Simulation summary

formula, symmetry, system, theory, result
Pt3PdSrB, "P6/mmm, No. 191", -, DFT (r2SCAN), interband ε2 (0.5 eV) 61; interband ε2 (0.75 eV) 51; interband ε2 (1 eV) 34; interband ε2 (1.25 eV) 33; interband ε2 (1.5 eV) 29; interband ε2 (2 eV) 19
C2H12F6N6Ti, C2/m, at 4 GPa, r2SCAN+D3(BJ), lattice constant c 5.374 Å; density 2.118 g/cm³; mean distance to the nearest neighbour 1.232 Å; longest distance from F to its first shell of neighbours 1.864 Å; change in volume -13.32 %